First-principles data

Q: What does r²SCAN with HSE06 band edges give for a Li dopant on a Cd site (Li_Cd) in AgCd2GaS4 [I-42m, No. 121] (remark: further charges may be stable)?
A: The unpaired electrons (charge 0) is 1 and the unpaired electrons (charge -1) is 0.00.

Q: What does r²SCAN with HSE06 band edges give for a vanadium interstitial in sulvanite-type Cu3VSe4 (remark: further charges may be stable)?
A: The unpaired electrons (charge +2) is 3 and the unpaired electrons (charge -1) is 4.

Q: What does r²SCAN+rVV10 with HSE06 band edges give for a vanadium dopant on a Ca site in CaLaAgTe3 [P2_1/m, No. 11] (remark: further charges may be stable)?
A: The unpaired electrons (charge +1) is 2 and the unpaired electrons (charge 0) is 3.

Task: estimate the r²SCAN+rVV10 with HSE06 band edges result for an O dopant on an I site (O_I) in Ca8AsP3I4 [R-3m, No. 166] (Wyckoff position 9d at (0.5, 0, 0.5)) (remark: further charges may be stable).
Answer: unpaired electrons (charge 0) 1 and unpaired electrons (charge -1) 0.00

Task: estimate the r²SCAN with HSE06 band edges result for Li on Mg's site in MgBeS2 [I-42d].
Answer: unpaired electrons (charge +1) 0.00, unpaired electrons (charge 0) 1 and unpaired electrons (charge -1) 0.00

Task: estimate the r²SCAN+rVV10 with HSE06 band edges result for P vacancy in Na4HgP2 [R-3m].
Answer: unpaired electrons (charge +1) 0.00 and unpaired electrons (charge 0) 1

Q: What does r²SCAN with HSE06 band edges give for interstitial H in Bi10Mo3O24 [C2]?
A: The unpaired electrons (charge +1) is 0.00, the unpaired electrons (charge 0) is 1 and the unpaired electrons (charge -1) is 0.00.

Task: estimate the r²SCAN with HSE06 band edges result for F on O's site in geikielite (MgTiO3) [R-3] (remark: further charges may be stable).
Answer: unpaired electrons (charge +1) 0.00 and unpaired electrons (charge 0) 1

Task: estimate the r²SCAN with HSE06 band edges result for a Mg dopant on an Y site (Mg_Y) in KBaYSi2O7 [P2_1/c, No. 14] (remark: further charges may be stable).
Answer: unpaired electrons (charge 0) 1 and unpaired electrons (charge -1) 0.00

Task: estimate the r²SCAN with HSE06 band edges result for a F dopant on an O site (F_O) in K2UO4 [I4/mmm, No. 139] (site multiplicity 4, Wyckoff letter e, coordinates 0 0 0.15).
Answer: unpaired electrons (charge +1) 0.00 and unpaired electrons (charge 0) 1

Task: estimate the r²SCAN+rVV10 with HSE06 band edges result for a Li dopant on a Zn site (Li_Zn) in Mg2ZnTe3 [Cc, No. 9] (remark: further charges may be stable).
Answer: unpaired electrons (charge 0) 1 and unpaired electrons (charge -1) 0.00

Task: estimate the r²SCAN+rVV10 with HSE06 band edges result for a N dopant on a S site (N_S) in Rb2S2 [P-62m, No. 189] (site multiplicity 2, Wyckoff letter e, coordinates 0 0 0.32).
Answer: unpaired electrons (charge +1) 2 and unpaired electrons (charge 0) 1

Task: estimate the r²SCAN with HSE06 band edges result for a C dopant on an O site (C_O) in 3R-CuScO2.
Answer: unpaired electrons (charge +1) 1, unpaired electrons (charge 0) 2, unpaired electrons (charge -1) 1 and unpaired electrons (charge -2) 0.00

Q: What does r²SCAN with HSE06 band edges give for a vanadium dopant on a Zr site in o-Zr3N4 (Wyckoff site 4c, atomic coordinates 0.07, 0.25, 0.12)?
A: The unpaired electrons (charge +1) is 0.00, the unpaired electrons (charge 0) is 1 and the unpaired electrons (charge -1) is 2.

Q: What does r²SCAN with HSE06 band edges give for a S dopant on a P site (S_P) in wurtzite BP (remark: further charges may be stable)?
A: The unpaired electrons (charge +1) is 0.00 and the unpaired electrons (charge 0) is 1.

Task: estimate the r²SCAN with HSE06 band edges result for a F dopant on an O site (F_O) in CaBi2Ta2O9 [Cmc2_1, No. 36] (on the 4a site, fractional coordinates 0, 0.33, 0.43) (remark: further charges may be stable).
Answer: unpaired electrons (charge +1) 0.00 and unpaired electrons (charge 0) 1

Q: What does r²SCAN with HSE06 band edges give for a Ce dopant on an In site (Ce_In) in bixbyite In2O3 (Wyckoff position 24d at (0.28, 0, 0.25)) (remark: further charges may be stable)?
A: The unpaired electrons (charge +1) is 0.00 and the unpaired electrons (charge 0) is 1.

Task: estimate the r²SCAN with HSE06 band edges result for a N dopant on an O site (N_O) in beta-Zn2P2O7 [C2/m, No. 12] (Wyckoff site 2c, atomic coordinates 0, 0, 0.5).
Answer: unpaired electrons (charge +1) 0.00, unpaired electrons (charge 0) 1 and unpaired electrons (charge -1) 0.00

Q: What does r²SCAN with HSE06 band edges give for a N-on-Ga antisite defect (N_Ga) in Ca3Ga2N4 [C2/c, No. 15]?
A: The unpaired electrons (charge +2) is 0.00, the unpaired electrons (charge 0) is 0.00, the unpaired electrons (charge -2) is 0.00, the unpaired electrons (charge -3) is 1 and the unpaired electrons (charge -4) is 0.00.

Task: estimate the r²SCAN+rVV10 with HSE06 band edges result for a B vacancy (V_B) in BaB2Se4 [Cccm, No. 66].
Answer: unpaired electrons (charge +2) 1, unpaired electrons (charge +1) 0.00, unpaired electrons (charge 0) 1, unpaired electrons (charge -1) 0.00, unpaired electrons (charge -2) 1 and unpaired electrons (charge -3) 0.00

Q: What does r²SCAN with HSE06 band edges give for a N interstitial (N_i) in Ca4(CN2)N2 [Pnma, No. 62]?
A: The unpaired electrons (charge +2) is 1, the unpaired electrons (charge +1) is 2, the unpaired electrons (charge 0) is 1, the unpaired electrons (charge -1) is 0.00 and the unpaired electrons (charge -3) is 0.00.

Task: estimate the r²SCAN with HSE06 band edges result for a Fe dopant on a Zn site (Fe_Zn) in ZnBe3Se4 [P-43m, No. 215] (remark: further charges may be stable).
Answer: unpaired electrons (charge +1) 5, unpaired electrons (charge 0) 4 and unpaired electrons (charge -1) 3

Task: estimate the r²SCAN+rVV10 with HSE06 band edges result for a Cr dopant on a Mg site (Cr_Mg) in Mg4Se3S [Pmn2_1, No. 31] (on the 2a site, fractional coordinates 0, 0.15, 0).
Answer: unpaired electrons (charge +2) 2, unpaired electrons (charge +1) 3, unpaired electrons (charge 0) 4 and unpaired electrons (charge -1) 5

Q: What does r²SCAN with HSE06 band edges give for a Co dopant on a Li site (Co_Li) in ferroelectric LiNbO3 [R3c, No. 161] (remark: further charges may be stable)?
A: The unpaired electrons (charge +4) is 2, the unpaired electrons (charge +3) is 1, the unpaired electrons (charge +2) is 0.00, the unpaired electrons (charge +1) is 3 and the unpaired electrons (charge 0) is 2.

Q: What does r²SCAN with HSE06 band edges give for a Zr dopant on an Y site (Zr_Y) in spinel Y2MgS4 (remark: further charges may be stable)?
A: The unpaired electrons (charge +1) is 0.00 and the unpaired electrons (charge 0) is 1.

Q: What does r²SCAN with HSE06 band edges give for Al on Sn's site in spinel Sn3N4 [Fd-3m] (site 16d at 0.5 0.5 0.5) (remark: further charges may be stable)?
A: The unpaired electrons (charge 0) is 1 and the unpaired electrons (charge -1) is 0.00.

Task: estimate the r²SCAN with HSE06 band edges result for interstitial P in chalcopyrite CdGeP2 [I-42d].
Answer: unpaired electrons (charge +1) 0.00, unpaired electrons (charge 0) 1 and unpaired electrons (charge -1) 0.00

Task: estimate the r²SCAN with HSE06 band edges result for a B dopant on a Si site (B_Si) in pyrope (Mg3Al2Si3O12) (remark: further charges may be stable).
Answer: unpaired electrons (charge 0) 1 and unpaired electrons (charge -1) 0.00

Q: What does r²SCAN+rVV10 with HSE06 band edges give for a Zn-on-Se antisite defect (Zn_Se) in MgZnSe2 [Pna2_1, No. 33] (on the 4a site, fractional coordinates 0.07, 0.62, 0.37) (remark: further charges may be stable)?
A: The unpaired electrons (charge +2) is 0.00, the unpaired electrons (charge +1) is 1, the unpaired electrons (charge 0) is 0.00 and the unpaired electrons (charge -1) is 1.

Task: estimate the r²SCAN+rVV10 with HSE06 band edges result for a Cu vacancy (V_Cu) in CuAlBr4 [P-42c, No. 112] (remark: further charges may be stable).
Answer: unpaired electrons (charge 0) 1 and unpaired electrons (charge -1) 0.00

Task: estimate the r²SCAN with HSE06 band edges result for a Fe dopant on a La site (Fe_La) in hexagonal La2O3 [P-3m1, No. 164] (remark: further charges may be stable).
Answer: unpaired electrons (charge +3) 2, unpaired electrons (charge +2) 3, unpaired electrons (charge +1) 4, unpaired electrons (charge 0) 5, unpaired electrons (charge -1) 4 and unpaired electrons (charge -2) 3

Q: What does r²SCAN with HSE06 band edges give for a Zr dopant on a La site (Zr_La) in La3CuSiS7 [P6_3, No. 173] (remark: further charges may be stable)?
A: The unpaired electrons (charge +1) is 0.00 and the unpaired electrons (charge 0) is 1.